## Ag₃BO₃ (P6₃/mmc, No. 194)
r²SCAN+rVV10 results
interband onset: 0.83 eV
sunlight absorbed by an opaque piece: 83 %
daylight through a 10 nm film: 82 %
width of hyperbolic range: 0.00 eV
mean interband ε2 from 800 to 2500 nm: 1.1

## ordered Ba₀.₅Sr₀.₅Sb (Cm, No. 8)
r²SCAN+rVV10 results
interband onset: 0.41 eV
sunlight absorbed by an opaque piece: 67 %
daylight through a 10 nm film: 44 %
width of hyperbolic range: 0.00 eV
mean interband ε2 from 800 to 2500 nm: 4.2

## Sr2GaSnN (P21/m)
r²SCAN+rVV10 results
interband onset: 0.97 eV
sunlight absorbed by an opaque piece: 61 %
daylight through a 10 nm film: 37 %
width of hyperbolic range: 0.00 eV
mean interband ε2 from 800 to 2500 nm: 5.8

## CaPPd (Pmc2₁, No. 26)
r²SCAN results
interband onset: 0.64 eV
sunlight absorbed by an opaque piece: 54 %
daylight through a 10 nm film: 30 %
width of hyperbolic range: 0.00 eV
mean interband ε2 from 800 to 2500 nm: 13